Simulation summary

Task: estimate the DFT (PBEsol) result for Cs4NaLiCo2F12 [R3m].
Answer: unit-cell volume (hexagonal axes, 60 atoms) 970.8 Å³ and volume per atom 16.18 Å³

Task: estimate the r2SCAN meta-GGA result for hexagonal V3MoN4 [P63/mmc].
Answer: volume of the unit cell 144.2 Å³, number of atoms in the cell 16 and volume per atom 9.010 Å³